DFT results

Crystal  Symmetry  Case  Functional  Remark  Result
C9H7NaO7  P-1, no. 2  conduction-band electrons  HSE06 + SOC  The electrons are so heavy that they may hop rather than move in bands, which the calculation assumes  maximum power factor per unit relaxation time (PF/τ) at 300 K 4.4 ×10¹⁰ W/(m K² s); maximum power factor per unit relaxation time (PF/τ) at 600 K 4.4 ×10¹⁰ W/(m K² s); maximum power factor per unit relaxation time (PF/τ) at 900 K 4.3 ×10¹⁰ W/(m K² s)
CrRh2Pt  C2/m  -  r²SCAN  -  total magnetic moment per atom 0.5 Bohr magnetons per atom
Ba2Si  Pnma, no. 62  -  HSE06 + SOC  -  intrinsic a-axis conductivity normalised by the relaxation time τ at 300 K 0.0017 ×10¹⁸ per Ω m s; intrinsic a-axis conductivity normalised by the relaxation time τ at 600 K 0.10 ×10¹⁸ per Ω m s; intrinsic a-axis conductivity normalised by the relaxation time τ at 900 K 0.53 ×10¹⁸ per Ω m s; intrinsic electrical conductivity in the b direction divided by the relaxation time at 300 K 0.0038 ×10¹⁸ per Ω m s; intrinsic electrical conductivity in the b direction divided by the relaxation time at 600 K 0.21 ×10¹⁸ per Ω m s; intrinsic electrical conductivity in the b direction divided by the relaxation time at 900 K 1.0 ×10¹⁸ per Ω m s
NaMgTeI  P3m1, no. 156  -  r2SCAN+rVV10  -  d_NN(Mg–I) 2.74 Å; d_NN(Mg–Te) 2.80 Å; d_NN(Na–I) 3.12 Å
CaCl2-type CaBr2  Pnnm  -  r2SCAN+rVV10  -  mean onsite force constant of the calcium atoms 80 N/m; mean onsite force constant of the bromine atoms 51 N/m
La3CoInS7  P6_3, no. 173  -  r²SCAN  -  d_NN(In–S) 2.40 Å; d_NN(Co–S) 2.47 Å; d_NN(La–S) 2.88 Å
GdVO4  P4/nbm, no. 125  Gd-155 Moessbauer spectrometry  r²SCAN  -  isomer shift δ at the Gd site referred to a source embedded in SmPd3 0.58 mm/s; Gd Mössbauer quadrupole coupling constant e²qQ 5.41 mm/s; V_zz(Gd) 12.3 ×10²¹ V/m²; EFG asymmetry parameter η at the Gd site 0.00
SrIrCuZn  R3m, no. 160  -1% uniaxial strain along [1-100]  GGA-PBEsol  -  average DOS within approximately ±0.2 eV of the Fermi level 0.448 states/eV per atom; average band velocity magnitude at E_F 4.773 10⁵ m/s; strain energy 0.892 meV atom⁻¹; uniaxial normal stress (compression negative) -1.405 GPa
Ti3Nb2B6  Cmmm, no. 65  -  r²SCAN  -  D(E_F) 0.32 per eV per atom
CH3Cl  Cmc2_1, no. 36  -  r2SCAN+rVV10  -  electron density-of-states effective mass 1.5 m₀; effective density of states for electrons at T = 300 K 4.6e+19 cm^-3; E_CB2 − E_CB1 0.91 eV; hole mass 3.0 m₀; effective hole mass for density of states calculations 8.4 m₀; N_v at 300 K 6.1e+20 cm^-3
Sc2Ir12Si7  P-6  -  r²SCAN  -  formation enthalpy -0.9 eV per atom
Nb2WAl  Fm-3m, no. 225  -  HSE06  -  formation enthalpy -0.1 eV per atom
NiSbTe  P21/c  -  r²SCAN  -  real part of the dielectric constant at a wavelength of 633 nm 3.3; imaginary relative permittivity (2nk) at 633 nm 27
NaIn2Cl3  Immm, no. 71  -  PET-MAD-S 1.6 (machine-learned potential)  -  lowest zone-center optical phonon frequency (negative if imaginary) -64.95 cm-1
Ag3NpI2Cl6  C2/m  -  HSE06  -  calculated E_g 0.0 eV
BaAgScSe3  P2_1/m, no. 11  point defect V_Se, site 2e at 0.73 0.25 0.95  r2SCAN+rVV10 with HSE06 band edges  further charges may be stable  emission bandwidth at 300 K for electron capture by a center of charge +2 0.38 eV
Na3MoO4F  Pnma, no. 62  -  r²SCAN  -  energy offset between the first and second valence bands 0.00 eV
SrMg2PtSi  I4mm, no. 107  -  r²SCAN  -  5d orbital population per Pt atom (occupied states) 9.4; platinum 5d band centre (filled states only, Fermi level at zero) -3.14 eV; 3p orbital population per Si atom (occupied states) 4.0; silicon 3p band centre (filled states only, Fermi level at zero) -2.06 eV
Ca2MgIr2Sn3  Cm  -  r²SCAN  -  real part of the dielectric constant at a wavelength of 633 nm 1.3; imaginary relative permittivity (2nk) at 633 nm 11
BaPt2As2  P2_1/m, no. 11  -  r²SCAN  -  5p orbital population per Ba atom (occupied states) 6.0; barium 5p band centre (filled states only, Fermi level at zero) -13.17 eV; 5d orbital population per Pt atom (occupied states) 9.0; platinum 5d band centre (filled states only, Fermi level at zero) -3.48 eV; 4s orbital population per As atom (occupied states) 1.8; arsenic 4s band centre (filled states only, Fermi level at zero) -11.40 eV
monoclinic Y2O3  -  point defect Mg_Y, site 4i at 0.47 0 0.19  r2SCAN with HSE06 band edges  -  number of unpaired spins in charge state +1 0.00; number of unpaired spins in charge state 0 1; number of unpaired spins in charge state -1 0.00
Li8N2Se  I41md  C on N's site  r2SCAN with HSE06 band edges  -  number of unpaired spins in charge state +3 2; number of unpaired spins in charge state +2 1; number of unpaired spins in charge state 0 1; number of unpaired spins in charge state -1 0.00
AuPCl4  P2_1/c, no. 14  -  r2SCAN+rVV10  -  5d orbital population per Au atom (occupied states) 9.5; centroid of the occupied Au 5d PDOS (E_VBM = 0) -3.50 eV; 3p orbital population per P atom (occupied states) 2.5; 3p orbital population per Cl atom (occupied states) 5.3; centroid of the occupied Cl 3p PDOS (E_VBM = 0) -3.77 eV
Cu10Hg3Zn2Sn5S20  C2, no. 5  (2 0 -1) surface, top layer Cu, then S, Sn and CuS2, from the bulk band edges  HSE06  -  valence band maximum below the vacuum level 5.7 eV